DFT (r2SCAN) run on RhPt4Cu7 (P-3m1) finished: unscreened plasma frequency = 6.23 eV, Fermi velocity vF (rms) = 6.43 ×10⁵ m/s, bulk resistivity × electron mean free path = 8.97 ×10⁻¹⁶ Ω m², ωp,min = 3.95 eV, largest principal value of ωp = 7.10 eV, ρλ product along the best axis = 7.07 ×10⁻¹⁶ Ω m²
r2SCAN shifted to the HSE06 gap run on Ge3Sb4O12 (I-43d) finished: energy at which direct absorption first reaches 10 per micrometre = 5.11 eV, absorption coefficient at 589 nm from direct transitions = 0.00 per μm, ideal solar cell efficiency for a 0.5 μm thick absorber with direct absorption only = 0.0 %